Calculated properties

| crystal | symmetry | theory | Sommerfeld coefficient γ [mJ/(mol K²)] | observed |
|---|---|---|---|---|
| ScC | C2/c | PBEsol with the coupling to phonons | 2.43 | ScC (Fm-3m): Sommerfeld coefficient 6 mJ/(mol K²) (low-temperature specific heat) |
| Mo2B | I4/m | PBEsol with the coupling to phonons | 9.42 | Mo2B (I4/mcm): Sommerfeld coefficient 8.52 mJ/(mol K²) |
| face-centered cubic Zr | - | PBEsol with the coupling to phonons | 7.79 | Zr (P63/mmc): Sommerfeld coefficient 2.8 mJ/(mol K²) (normal state, high-purity sample, low-temperature calorimetry) |